{"compound": "Ba2 Bi1 Sb2", "space_group": "P4/mbm", "method": "r²SCAN+rVV10", "calculated band gap with spin-orbit coupling [eV]": 0.00}
{"compound": "B2 PrMg", "method": "r²SCAN", "plasma energy [eV]": 3.5, "root mean square Fermi speed [×10⁶ m/s]": 0.36, "coupling weighted logarithmic mean phonon energy [meV]": 9.9, "coupling weighted root mean square phonon energy [meV]": 14, "lambda times mean square phonon energy [meV²]": 100, "phonon energy below which half of lambda lies [meV]": 9.0}
{"compound": "antiperovskite La3InO", "system": "(111)-oriented surface", "method": "r²SCAN", "work function [eV]": 3.16}
{"compound": "R-3c Ti2O3(01-12)/Fdd2 Ag2O3(010) interface", "method": "r²SCAN+rVV10", "shortest distance across [Å]": 1.64, "interface dipole [eV]": -3.17}